{"formula": "CoPtZrHf", "sg": "F-43m, #216", "xc": "r²SCAN", "second-order elastic constant C12 [GPa]": 140.5, "second-order elastic constant C44 [GPa]": 57.91, "highest spin moment of any atom [μ_B]": 1.659, "Poisson's ratio (Voigt–Reuss–Hill average)": 0.370, "longitudinal wave velocity of the polycrystalline aggregate [km/s]": 4.254, "S-wave velocity of the polycrystalline material [km/s]": 1.934}
{"formula": "CuPd2Fe", "sg": "P4/mmm, #123", "xc": "optPBE-vdW", "second-order elastic constant C12 [GPa]": 98.12, "second-order elastic constant C13 [GPa]": 137.9, "second-order elastic constant C33 [GPa]": 185.4, "second-order elastic constant C44 [GPa]": 87.15, "highest spin moment of any atom [μ_B]": 3.010, "Poisson's ratio (Voigt–Reuss–Hill average)": 0.344}